Calculated properties

[DFT (r2SCAN)] NaPbTaO5 in C2/c, No. 15: E_hull = 149 meV atom⁻¹, cohesive energy (E_coh) = 5.28 eV/atom, crystallographic density D_x = 6.96 g cm⁻³, formation energy per atom including spin-orbit coupling = -1.997 eV/atom
[DFT (r2SCAN)] B2AsP in P-4m2, No. 115: E_hull = 29 meV atom⁻¹, cohesive energy (E_coh) = 4.94 eV/atom, crystallographic density D_x = 4.19 g cm⁻³
[r2SCAN+rVV10] YCuS2 in R-3m: E_hull = 137 meV atom⁻¹, cohesive energy (E_coh) = 5.15 eV/atom, crystallographic density D_x = 3.58 g cm⁻³
[r2SCAN+U] Tl4SrMn3F12 in Im-3m, No. 229: E_hull = 44 meV atom⁻¹, crystallographic density D_x = 6.50 g cm⁻³, formation energy per atom including spin-orbit coupling = -2.678 eV/atom
[DFT (r2SCAN)] Sr2MgS3 in Pnma: E_hull = 58 meV atom⁻¹, cohesive energy (E_coh) = 4.50 eV/atom, crystallographic density D_x = 3.32 g cm⁻³
[r2SCAN+rVV10] Ba13Sn8Si6As22 in I-42m, No. 121: E_hull = 0.0 meV atom⁻¹, cohesive energy (E_coh) = 3.98 eV/atom, crystallographic density D_x = 5.29 g cm⁻³, formation energy per atom including spin-orbit coupling = -0.858 eV/atom
[r2SCAN+rVV10] Na3Sr3Sb2As in P-62m, No. 189: E_hull = 9 meV atom⁻¹, cohesive energy (E_coh) = 3.02 eV/atom, crystallographic density D_x = 4.00 g cm⁻³, formation energy per atom including spin-orbit coupling = -1.036 eV/atom
[r2SCAN+rVV10] Tl4GaI5 in I4, No. 79: E_hull = 56 meV atom⁻¹, cohesive energy (E_coh) = 2.58 eV/atom, crystallographic density D_x = 6.24 g cm⁻³, formation energy per atom including spin-orbit coupling = -0.543 eV/atom